{"compound": "Ca2AlTaO6", "space_group": "P21/c", "system": "at 600 K", "method": "DFT-r2SCAN", "median free path (heat carriers) [nm]": 15, "median speed (heat carriers) [km/s]": 3.6, "median lifetime (heat carriers) [ps]": 3.8}